First-principles data

Crystal  Symmetry  Theory  Result
cubic cesium lead cadmium bromide (Cs2PbCdBr6)  Fm-3m, No. 225  r2SCAN+rVV10  cell volume 1468 Å³; number of formula units Z 4; volume per atom 36.70 Å³
orthorhombic magnesium zinc selenide (MgZnSe2)  Aem2, No. 39  HSE06 hybrid DFT  cell volume 789.5 Å³; number of formula units Z 8
Sr2HfSnSe6  P4mm  optPBE-vdW  cell volume 303.1 Å³; number of formula units Z 1
orthorhombic CoSbS  Pca2_1, No. 29  r2SCAN+rVV10  cell volume 197.0 Å³; number of atoms in the cell 12
RbTiO(PO4)  Pna21  BLYP  cell volume 949.1 Å³; number of formula units Z 8; volume per atom 14.83 Å³
monoclinic ZnBiS2Cl  C2/m, No. 12  DFT (PBEsol)  cell volume 418.4 Å³; number of atoms in the cell 20
rhombohedral magnesium nickel germanide (Mg2Ni3Ge)  R-3m, No. 166  r2SCAN meta-GGA  cell volume (hexagonal axes) 241.9 Å³; number of atoms in the cell 18
HfMoRu  Cmcm  r2SCAN meta-GGA  cell volume (Z = 8) 407.8 Å³
orthorhombic Y-Sc-Pd-Cu compound YSc3Pd8Cu4  Immm, No. 71  SevenNet-l3i5 (machine-learned potential)  cell volume (Z = 2) 514.4 Å³; volume per atom 16.08 Å³
tetragonal tantalum manganese iron carbide (TaMn2FeC)  P4/mmm, No. 123  r2SCAN meta-GGA  cell volume 56.05 Å³; number of atoms in the cell 5
face-centered cubic Nb  -  optB86b-vdW  cell volume 74.43 Å³; number of atoms in the cell 4; volume per atom 18.61 Å³
Ag  -  EAM (force field)  cell volume 68.40 Å³; number of atoms in the cell 4
orthorhombic Al3B2As5  Imm2, No. 44  HSE06 hybrid DFT  cell volume (20 atoms) 377.4 Å³
triclinic Be3H4ClF  P1, No. 1  HSE06 hybrid DFT  cell volume 112.4 Å³; number of atoms in the cell 9; volume per atom 12.49 Å³
KRbBr2F2  I4mm  r2SCAN+D4  cell volume 300.5 Å³; number of formula units Z 2
trigonal Co2TeO6  P312, No. 149  r2SCAN+rVV10  cell volume 89.91 Å³; number of formula units Z 1
orthorhombic GeSi4C7  Amm2, No. 38  rev-vdW-DF2  cell volume (Z = 2) 320.4 Å³
hexagonal Hf4SiC2As  P-6m2, No. 187  r2SCAN+SOC  cell volume (Z = 1) 125.0 Å³
hexagonal K-Pt-Cu-Ag compound KPt3CuAg  P6/mmm, No. 191  r2SCAN meta-GGA  cell volume 220.4 Å³; number of formula units Z 2
monoclinic Ba2SbO2(AsO4)  Cc, No. 9  HSE06 hybrid DFT  cell volume (Z = 4) 800.8 Å³; volume per atom 20.02 Å³
triclinic barium lanthanum niobium oxide (BaLaNbO5)  P-1, No. 2  r2SCAN meta-GGA  cell volume 253.3 Å³; number of atoms in the cell 16; volume per atom 15.83 Å³
La5Ge4  C2/m  DFT (PBEsol)  cell volume (18 atoms) 483.6 Å³
monoclinic Ga2TaSbO8  C2/c, No. 15  r2SCAN meta-GGA  cell volume 509.8 Å³; number of formula units Z 4; volume per atom 10.62 Å³
tetragonal Co-Ga-Pb compound Co4Ga3Pb  P4/mmm, No. 123  PET-OMat-S (machine-learned potential)  cell volume (8 atoms) 108.2 Å³; volume per atom 13.52 Å³